r2SCAN meta-GGA predicts that a SO3(100) slab (I-42d, #122) has a specific surface energy of 0.0 J/m^2.

r2SCAN meta-GGA gives a Ba4Tc6O19(211) slab (I23, #197) a specific surface energy of 0.7 J/m^2.

r2SCAN meta-GGA predicts that a CuZnTi4N3(01-13) slab (P3m1, #156) has a specific surface energy of 1.5 J/m^2.